Simulation summary

TaAgO3 in R-3c, self-trapped hole (STH) by r2SCAN meta-GGA -> E_ST 0.57 eV, E_t − E_v 1.63 eV, distortion energy E_dist 1.06 eV, hopping barrier 0.20 eV